{"formula": "TaCo3", "sg": "P63/mmc", "xc": "PBEsol", "density of states within about 0.2 eV of the Fermi level [states/eV per atom]": 0.925}
{"formula": "laitakarite (Bi4Se3)", "case": "under uniaxial strain of -3% in the [1-100] direction", "xc": "MACE-MPA-0+D3(BJ) (machine-learned potential)", "energy relative to the unstrained cell [meV/atom]": 2.685, "uniaxial stress, positive in tension [GPa]": -0.892}
{"formula": "CsAg3TiSe4", "sg": "P-43m", "xc": "r2SCAN+rVV10", "energy above hull [meV/atom]": 84, "cohesive energy [eV/atom]": 3.62, "density [g/cm³]": 4.92}
{"formula": "NaNi4(PO4)3", "sg": "Pnnm", "xc": "r2SCAN+U", "energy above hull [meV/atom]": 20, "density [g/cm³]": 3.87}
{"formula": "Nb2VB4", "sg": "Immm", "xc": "r2SCAN", "remark": "metallic, and in good metals electrons carry most of the heat", "bulk over shear modulus": 1.32, "longitudinal sound speed [km/s]": 9.13, "transverse sound speed [km/s]": 5.60, "mean sound speed [km/s]": 6.19, "Debye temperature [K]": 858, "minimum lattice thermal conductivity [W/(m K)]": 2.5}
{"formula": "La2Zn2PSbO2", "sg": "P4mm", "case": "-1.5% uniaxial strain along [100]", "xc": "PBEsol", "lowest optical phonon at the zone centre (negative if imaginary) [cm⁻¹]": 63.74}
{"formula": "2H-silicon carbide", "case": "600 K", "xc": "r2SCAN", "median free path (heat carriers) [nm]": 150, "median speed (heat carriers) [km/s]": 7.0, "median lifetime (heat carriers) [ps]": 18}
{"formula": "ordered ZnSe0.25S0.75", "sg": "R3m", "case": "point defect Ni_Zn, Wyck. 3a, frac. coords. 0 0 0", "xc": "HSE06", "transition level above valence band (0/-1) [eV]": 2.01, "transition level below conduction band (0/-1) [eV]": 0.71}
{"formula": "BaPt2Ge", "sg": "Pnma", "xc": "r2SCAN", "mean Bader charge (Ba) [e]": 1.34, "mean Bader charge (Pt) [e]": -0.93, "mean Bader charge (Ge) [e]": 0.51}
{"formula": "LiMnI3", "sg": "C2/m", "xc": "r2SCAN+U+rVV10", "largest atomic moment [μB]": 4.50, "magnetisation [T]": 0.00, "lead of parallel spins over the best other order [meV per magnetic atom]": -19}
{"formula": "ZnTi2Se4", "sg": "Fd-3m", "xc": "r2SCAN", "site moments (Ti) [μB]": 0.85, "site moments (Se) [μB]": -0.04}
{"formula": "tin monoxide", "sg": "Pmn21", "xc": "r2SCAN+rVV10 with HSE06 band edges", "p type limit above valence band [eV]": 0.05, "n type limit below conduction band [eV]": -0.03}
{"formula": "K6CdO4", "sg": "P63mc", "xc": "r2SCAN", "electrons per atom (filled shells, K 3p)": 6.0, "band centre from the valence band top (filled shells, K 3p) [eV]": -13.15, "electrons per atom (filled shells, Cd 4d)": 10, "band centre from the valence band top (filled shells, Cd 4d) [eV]": -6.51, "electrons per atom (filled shells, O 2p)": 5.4, "band centre from the valence band top (filled shells, O 2p) [eV]": -0.52}
{"formula": "Ti2MoSn", "sg": "P4/mmm", "xc": "HSE06", "computed band gap [eV]": 0.0}
{"formula": "La3AgGeTe7", "sg": "P63", "xc": "r2SCAN+rVV10", "remark": "without LO-TO splitting", "highest zone-center phonon frequency [cm-1]": 245}
{"formula": "amorphous AlBOxNy (Al:B = 58:42, O:N = 70:30)", "xc": "r2SCAN", "remark": "a learned potential made the glass", "static dielectric constant": 7.463}
{"formula": "Ta2VC2Si", "sg": "I4mm", "xc": "PET-MAD-S 1.6 (machine-learned potential)", "volume [Å³/atom]": 13}
{"formula": "Ag3Sn2Ge3P6", "sg": "I-43m", "xc": "r2SCAN", "specific heat at 300 K [J/(g K)]": 0.333}
{"formula": "Sc2CSb", "sg": "R-3m", "xc": "r2SCAN", "field gradient Vzz (Sc) [×10²¹ V/m²]": 1.05, "field gradient's asymmetry (Sc)": 0.00, "quadrupole coupling size (Sc) [MHz]": 5.60, "highest NQR line (Sc) [MHz]": 1.20, "field gradient Vzz (C) [×10²¹ V/m²]": 0.37, "field gradient's asymmetry (C)": 0.00}
{"formula": "ScVB3", "sg": "Cmcm", "xc": "r2SCAN", "unscreened plasma energy of free electrons [eV]": 4.08, "least unscreened plasma energy over polarisations [eV]": 3.13, "lowest plasmon [eV]": 21.40, "sunlight absorbed by an opaque piece [%]": 48, "daylight through a 10 nm film [%]": 26, "width of hyperbolic range [eV]": 0.00}
{"formula": "LaIr3Al5", "sg": "Pnma", "xc": "r2SCAN", "mean Bader charge (La) [e]": 1.54, "mean Bader charge (Ir) [e]": -3.66, "mean Bader charge (Al) [e]": 1.89}
{"formula": "YSi (010)/c-BN (110)", "xc": "r2SCAN+rVV10", "shortest distance across [Å]": 2.33, "interface dipole [eV]": -1.89}
{"formula": "C6H16Cl4MnN2", "sg": "P21/m", "xc": "r2SCAN+rVV10", "field gradient Vzz (N) [×10²¹ V/m²]": -1.51, "field gradient's asymmetry (N)": 0.09, "quadrupole coupling size (N) [MHz]": 0.748, "highest NQR line (N) [MHz]": 0.579, "field gradient Vzz (Mn) [×10²¹ V/m²]": -2.39, "field gradient's asymmetry (Mn)": 0.75}
{"formula": "La2Ni4GaSb3", "sg": "P-4m2", "xc": "r2SCAN", "wavelength (dip in reflectance) [nm]": 690, "reflectance (dip in reflectance) [%]": 42}
{"formula": "Rb2AcSbTe4", "sg": "P2/m", "xc": "r2SCAN+rVV10", "electrons per atom (filled shells, Rb 4p)": 6.0, "band centre from the valence band top (filled shells, Rb 4p) [eV]": -10.89, "electrons per atom (filled shells, Ac 6d)": 1.9, "electrons per atom (filled shells, Ac 5f)": 0.4, "band centre from the valence band top (filled shells, Ac 5f) [eV]": -2.27, "electrons per atom (filled shells, Sb 5s)": 2.0}
{"formula": "V2Pt3Zn", "sg": "P4/mmm", "xc": "r2SCAN", "volume [Å³/atom]": 14}
{"formula": "Hf2MoIr", "sg": "P4/mmm", "xc": "r2SCAN", "quadrupole coupling size (Hf) [MHz]": 213, "field gradient Vzz (Mo) [×10²¹ V/m²]": -6.54, "field gradient's asymmetry (Mo)": 0.00}
{"formula": "CuAs3O8", "sg": "C2/m", "case": "n-type conduction", "xc": "HSE06+SOC", "Seebeck coefficient at 900 K (doping 1e+18 per cm³) [μV/K]": -496, "Seebeck coefficient at 900 K (doping 1e+19 per cm³) [μV/K]": -384, "Seebeck coefficient at 900 K (doping 1e+20 per cm³) [μV/K]": -197, "Seebeck coefficient at 900 K (doping 1e+21 per cm³) [μV/K]": -56}
{"formula": "BaPdSb2", "sg": "P21/m", "case": "neutral point defect B_i, cell size N_atoms = 32", "xc": "HSE06", "density of states within about 0.4 eV of the Fermi level [states/eV per atom]": 0.321}
{"formula": "Er6Co30P19", "sg": "P-6", "xc": "r2SCAN", "formation energy [eV/atom]": -0.8}
{"formula": "SrAg6F8", "sg": "R-3", "case": "+3% uniaxial strain along [1-100], other dimensions held", "xc": "r2SCAN", "remark": "doubtful", "static dielectric constant": 11}
{"formula": "indium sulfide", "sg": "P61", "case": "300 K", "xc": "r2SCAN+rVV10", "median free path (heat carriers) [nm]": 75, "median speed (heat carriers) [km/s]": 1.7, "median lifetime (heat carriers) [ps]": 38}